Computed values

We ran HISS on TiV5Cr2 (space group I4/mmm) and found that its calculated band gap is 0.00 eV.
We ran DFT-HSE06 on Al2TiN2 (space group P-6m2) and found that its calculated band gap is 0.00 eV.
We ran DFT-HSE06 on CsAg2YCl6 (space group R3) and found that its calculated band gap is 3.88 eV.
We ran DFT-PBEsol on Ni2Cu2Zn (space group R-3m) and found that its calculated band gap is 0.00 eV.
When antifluorite magnesium silicide is calculated with GW (G₀W₀@r2SCAN), the calculated band gap is 0.77 eV. Experiment gives it a band gap of 0.77 eV (cubic).
We ran DFT-r2SCAN on Bi$_{2}$O$_{5}$Sr$_{2}$ (space group Pnma, #62) and found that its calculated band gap is 2.67 eV.
When CuGaRhTi (space group F-43m, #216) (+2.4% (111) biaxial strain, out-of-plane dimension fixed) is calculated with DFT-HSE06, the calculated band gap is 0.00 eV.
We ran DFT-HSE06 on WMoSe3S (space group P3m1) and found that its calculated band gap is 0.62 eV.
We ran OFR2 on NbO (niobium monoxide) (space group Pm-3m, #221) (uniaxially strained by +1% along [111], zero transverse strain) and found that its calculated band gap is 0.00 eV. In the lab, unstrained NbO (NaCl type, Pm-3m) shows a band gap of 0 eV (a metal, no gap).
We ran DFT-HSE06 on C$_{9}$H$_{11}$NOS (space group P-1, #2) and found that its calculated band gap is 3.94 eV.
We ran r2SCAN0 on LiBaScAs2 (space group I-4m2) (on the lattice of LiBaScP2) and found that its calculated band gap is 1.98 eV.
When DyO$_{2}$ScSe (space group P2$_{1}$/m, #11) is calculated with DFT-HSE06 (remark: 4f levels left out), the calculated band gap is 3.24 eV.